r2SCAN gives ErZnIn (space group P63/mmc) a nearest neighbours (Zn–In) of 2.65 Å and a nearest neighbours (Er–Zn) of 3.20 Å.